Calculated properties

| Crystal | Space group | System | Method | Remark | Result |
|---|---|---|---|---|---|
| Ba3Zr2O7 | I4/mmm, no. 139 | - | DFT-r2SCAN | - | electron Fröhlich parameter α_e 2.62; polaron binding energy E_pol (electron) 174 meV; e⁻ polaron eff. mass 1.3 mₑ; mean longitudinal optical phonon energy 64 meV |
| Na2AgSbCl6 | R3, no. 146 | - | r2SCAN+rVV10 | - | ΔE_hull 30 meV atom⁻¹; atomisation energy per atom 3.01 eV atom⁻¹; D_calc 3.22 g/cm3; formation energy per atom including spin-orbit coupling -1.398 eV atom⁻¹ |
| Y3Rh2AuZn3 | P-62m, no. 189 | - | DFT-r2SCAN | - | yttrium 4d occupation number per atom 2.2; barycentre of the filled part of the Y 4d band referenced to the Fermi energy -2.44 eV; rhodium 4d occupation number per atom 8.6; barycentre of the filled part of the Rh 4d band referenced to the Fermi energy -2.40 eV; gold 5d occupation number per atom 9.7; barycentre of the filled part of the Au 5d band referenced to the Fermi energy -5.24 eV |
| CaAgSb | P63mc, no. 186 | (10-10) surface plane, outermost layer a half-occupied layer of Ca, subsurface AgSb | r2SCAN+rVV10 | - | depth of empty surface states below the conduction band minimum 0.10 eV; mean in-plane tensile surface stress -1.0 N/m |
| AuSb | Cmcm, no. 63 | - | r2SCAN+rVV10 | - | first-neighbor distance r(Au–Sb) 2.73 Å |
| a-Zr0.37La0.36Hf0.27O1.108N0.475 | - | - | r2SCAN+rVV10 | a learned potential made the glass | harmonic specific heat at 500 K 0.375 J/g·K; harmonic specific heat at 600 K 0.386 J/g·K |
| cubic SrN2O6(110)/chalcopyrite AgAlTe2(110) interface | - | - | r2SCAN+rVV10 with HSE06 band edges | - | hole barrier from the film into the substrate -4.48 eV; electron barrier from the substrate into the film -0.665 eV |
| CaRu2Ge2 | I4/mmm | - | MACE-MPA-0 (machine-learned potential) | - | atomic volume 18.9 Å³/atom |
| Ti3CuZn2 | P4/mmm, no. 123 | - | DFT-r2SCAN | - | titanium 3d occupation number per atom 3.1; barycentre of the filled part of the Ti 3d band referenced to the Fermi energy -1.45 eV; copper 3d occupation number per atom 9.6; barycentre of the filled part of the Cu 3d band referenced to the Fermi energy -3.34 eV; zinc 3d occupation number per atom 9.9; barycentre of the filled part of the Zn 3d band referenced to the Fermi energy -7.18 eV |
| BaAlSiH | P3m1 | - | DFT-r2SCAN | - | square root of the c-axis mean-square displacement (MSD) of Ba at 298 K 0.099 Å; u_rms of Ba perpendicular to c at 298 K 0.089 Å; square root of the c-axis mean-square displacement (MSD) of Al at 298 K 0.093 Å; u_rms of Al perpendicular to c at 298 K 0.085 Å; square root of the c-axis mean-square displacement (MSD) of Si at 298 K 0.112 Å; u_rms of Si perpendicular to c at 298 K 0.080 Å |
| GaAl2N3 | Cc, no. 9 | point defect N_{Ga} | DD-RSH-CAM | - | charge-state transition level (2+/+) referenced to the VBM 1.68 eV; charge-state transition level (2+/+) under the CBM 3.67 eV; charge-state transition level (+/0) referenced to the VBM 2.67 eV; charge-state transition level (+/0) under the CBM 2.67 eV; charge-state transition level (0/-) referenced to the VBM 3.02 eV; charge-state transition level (0/-) under the CBM 2.32 eV |
| CaP4 | P41212, no. 92 | - | r2SCAN+rVV10 | - | D_calc 2.38 g/cm3; atomisation energy per atom 3.86 eV atom⁻¹ |
| NaEu2Se3 | Immm, no. 71 | - | r2SCAN+rVV10 | - | imaginary part of the interband dielectric function at 3 eV 1.5; imaginary part of the interband dielectric function at 5 eV 5.6 |
| Ca2NBr (calcium nitride bromide) | R-3m, no. 166 | - | DFT-r2SCAN | - | ion-clamped dielectric constant 4.56; ionic contribution to the dielectric constant 7.97; n 2.13; birefringence 0.033; below-gap reflectance 0.131; electronic contribution to the polarizability 10.5 Å³ per formula unit |
| LiTlHPO3 | C2, no. 5 | point defect C_{O}, site 4c at 0.14 0.19 0.27, in equilibrium with the phases into which the crystal would decompose | r2SCAN+rVV10 with HSE06 band edges | - | defect formation energy of the -2 charge state for E_F at the valence band edge 11.91 eV; defect formation energy of the -3 charge state for E_F at the valence band edge 17.10 eV; defect formation energy of the -4 charge state for E_F at the valence band edge 22.38 eV |
| P43212 ZnP2(001) on P-4m2 AlInP2(001) [zincblende (100)] | - | - | r2SCAN+rVV10 with HSE06 band edges | - | hole barrier from the film into the substrate -0.12 eV; electron barrier from the substrate into the film -0.18 eV |
| Li6CuO4 | P42/nmc, no. 137 | - | DFT-HSE06 | - | max abs(m) in Cu atomic spheres 0.73 μB |
| HfTaCo | Fmmm, no. 69 | - | DFT-r2SCAN | - | L* (CIELAB colour) 80; CIELAB a* (+ red, − green) 3; yellowness (b*) 5; C* value in CIELAB color space 6 |
| CuZnRuO4 | Imma, no. 74 | - | r2SCAN+U | - | onset of opposite-spin states below the top of the valence band 0.25 eV; spin splitting between the conduction band edges 0.67 eV |
| Pm-3m HoTl(100) on I4mm Pb2ZrTiO6(110) [perovskite (100)] | - | - | r2SCAN+rVV10 | - | minimum distance across the interface d_min 2.13 Å; interface dipole 0.36 eV |
| Ge3As2P | C2/m, no. 12 | - | HSE06+SOC | - | S (undoped, τ ∝ 1/DOS, 600 K) 225 μV/K; S (undoped, τ ∝ 1/DOS, 900 K) 265 μV/K |
| MnNbMoO6 | P42nm, no. 102 | - | r2SCAN+U | - | effective mass of electrons 2.80 mₑ |
| Ba2PtAuN | P4/mmm, no. 123 | - | r2SCAN+rVV10 | metallic, and in good metals electrons carry most of the heat | Pugh's ratio B/G 2.23; longitudinal sound velocity 3.49 km s⁻¹; S-wave velocity V_S 1.85 km s⁻¹; average sound velocity 2.07 km s⁻¹; characteristic Debye temperature Θ 211 K; amorphous limit of the lattice thermal conductivity 0.47 W/(m K) |
| LiNbO3-type lead nickelate | - | - | r2SCAN+U | - | single-crystal elastic constant C11 271 GPa; single-crystal elastic constant C12 131 GPa; single-crystal elastic constant C13 101 GPa; single-crystal elastic constant C33 187 GPa; single-crystal elastic constant C44 73.7 GPa; single-crystal elastic constant C14 -0.9 GPa |